{"compound": "Ca2PdCu2", "space_group": "Immm", "method": "r2SCAN", "bulk elastic modulus [GPa]": 64}
{"compound": "LaMgNi4", "space_group": "F-43m", "method": "r2SCAN", "DOS at EF [per eV per atom]": 0.63}